Computed values

[DFT-r2SCAN] B2 YZn [Pm-3m, No. 221]: density of states within about 0.4 eV of the Fermi energy = 0.784 states/eV per atom
[r²SCAN + spin-orbit coupling] YAlWO6 [P-31c, No. 163], holes: S at carrier concentration 1e+18 cm⁻³ and T = 900 K = 861 uV/K, S at carrier concentration 1e+19 cm⁻³ and T = 900 K = 663 uV/K, S at carrier concentration 1e+20 cm⁻³ and T = 900 K = 464 uV/K, S at carrier concentration 1e+21 cm⁻³ and T = 900 K = 268 uV/K
[DFT-HSE06] ordered In0.4Al0.6P0.8Sb0.2 [R3m, No. 160], +2% (11-20) biaxial strain: softest optical mode frequency at q = 0 (negative if unstable) = 44.75 cm^-1
[DD-r²SCANH+SOC] BaGaAlTe4 [P4/nbm, No. 125]: computed band gap E_g = 1.9 eV
[DFT-HSE06] Cu2HfS3 [P21/m, No. 11]: a = 6.271 Å, unit cell dimension b = 3.692 Å, unit-cell parameter c = 10.21 Å, density = 5.664 g/cm3, mean NN distance = 2.322 Å, conventional unit cell angle β = 94.57 °
[DFT-r2SCAN] ordered Ag2S0.5Se0.5 [P4mm, No. 99], cobalt at the silver position, substituted fraction x = 1/16: total magnetization of the cell = 2 Bohr magnetons, largest atomic spin magnetic moment = 1.881 Bohr magnetons
[DFT-r2SCAN] Ba3Ir(CN)3 [P63/m, No. 176], (11-20)-oriented surface, terminated by N (out of BaN), with Ba, N, C, Ba (out of BaN) and BaCN beneath, from the bulk band edges: surface ionization energy = 2.0 eV
[DFT-r2SCAN] wurtzite aluminum nitride [P63mc, No. 186], carbon at the nitrogen position complexed with zirconium at the aluminum position: ε(+3/+1) − E_v = -0.62 eV, ε(+1/0) − E_v = 0.68 eV, ε(0/−1) − E_v = 4.90 eV